Computed values

## brownmillerite-type Sr2In2O5
SevenNet-0+D3(BJ) (machine-learned potential) results
unit cell volume: 569.5 Å³
number of atoms in the cell: 36

## ScHf2N3 (Immm)
r2SCAN results
unit cell volume: 137.7 Å³
number of formula units Z: 2

## EuPb3 (Pm-3m)
SevenNet-0 (machine-learned potential) results
remark: not the ground state
unit cell volume (4 atoms): 123.7 Å³

## PtAl3 (R-3m)
r2SCAN results
unit cell volume (hexagonal axes): 187.1 Å³
number of formula units Z: 3

## SnSi3O8 (P-4)
SevenNet-l3i5+D3(BJ) (machine-learned potential) results
unit cell volume: 189.7 Å³
number of formula units Z: 1
volume per atom: 15.81 Å³

## Sc4SbTe3 (R-3m)
r²SCAN+rVV10 results
unit cell volume (hexagonal axes): 604.8 Å³
number of atoms in the cell: 24
volume per atom: 25.20 Å³

## Hf4C3O (Cmmm)
BLYP+U results
unit cell volume: 204.9 Å³
number of atoms in the cell: 16

## keatite (SiO2)
non-SCC DFTB (tight binding) results
unit cell volume (36 atoms): 482.8 Å³
volume per atom: 13.41 Å³

## Mg4PdHg2 (R-3m)
PBEsol results
unit cell volume (hexagonal axes): 420.9 Å³
number of atoms in the cell: 21
volume per atom: 20.04 Å³

## NiAs-type NiTe
PBE results
unit cell volume: 75.98 Å³
number of atoms in the cell: 4
volume per atom: 19.00 Å³

## AuIn2Pd2Sb (R-3m)
optPBE-vdW results
unit cell volume (hexagonal axes, Z = 3): 388.5 Å³
volume per atom: 21.59 Å³

## TiW2Mo2C5 (P3m1)
PBEsol results
unit cell volume (Z = 1): 102.6 Å³

## Ga4AlInN6 (R3)
PBEsol results
unit cell volume (hexagonal axes, Z = 3): 425.5 Å³

## SrAl4 (I4/mmm)
PBE results
unit cell volume (Z = 2): 223.6 Å³

## Ca2Pd3Cu (R-3m)
PBEsol results
unit cell volume (hexagonal axes, 18 atoms): 319.9 Å³

## In2S3 (R-3c)
PBEsol results
unit cell volume (hexagonal axes, Z = 6): 659.2 Å³

## AuI (Cmme)
optB88-vdW results
unit cell volume: 266.6 Å³
number of atoms in the cell: 8

## MgHg3SeTe3 (Amm2)
PET-OMat-S (machine-learned potential) results
unit cell volume: 555.8 Å³
number of atoms in the cell: 16

## Ba2PbB6O12 (R-3c)
r²SCAN+rVV10 results
unit cell volume (hexagonal axes): 1642 Å³
number of atoms in the cell: 126
volume per atom: 13.03 Å³

## La (Im-3m)
CHGNet 0.3.0 (machine-learned potential) results
unit cell volume: 74.99 Å³
number of atoms in the cell: 2

## CsBrF2 (R-3m)
AM05 results
unit cell volume (hexagonal axes): 389.9 Å³
number of atoms in the cell: 12

## TiMoGe4 (F222)
vdW-DF3-opt1 results
unit cell volume (Z = 4): 368.7 Å³
volume per atom: 15.36 Å³

## Ca2ZnN2 (I4/mmm)
MACE-MPA-0 (machine-learned potential) results
unit cell volume (10 atoms): 162.6 Å³

## BaSn3O4 (P-62c)
r²SCAN+rVV10 results
unit cell volume (16 atoms): 304.6 Å³

## SrPb2Se3 (P-3m1)
AM05 results
unit cell volume (6 atoms): 178.1 Å³

## Zr4Pt4SiGe3 (Pm)
r2SCAN results
unit cell volume: 203.3 Å³
number of formula units Z: 1

## CdIn2F4 (I4/mmm)
r²SCAN+rVV10 results
unit cell volume: 255.8 Å³
number of formula units Z: 2

## ferroelectric orthorhombic HfO2
PBEsol results
unit cell volume (Z = 4): 130.6 Å³
volume per atom: 10.88 Å³

## Al3Ga2Sb2As3 (Cm)
PET-OMAD-S (machine-learned potential) results
unit cell volume: 500.6 Å³
number of atoms in the cell: 20

## Hg4SSeTe2 (P-42m)
Stillinger-Weber (force field) results
unit cell volume: 239.7 Å³
number of formula units Z: 1
volume per atom: 29.97 Å³

## BaHfPb2O6 (P4mm)
r2SCAN results
unit cell volume: 149.8 Å³
number of formula units Z: 1

## Tm3N2 (P-3m1)
r²SCAN+rVV10 results
unit cell volume: 84.15 Å³
number of atoms in the cell: 5
volume per atom: 16.83 Å³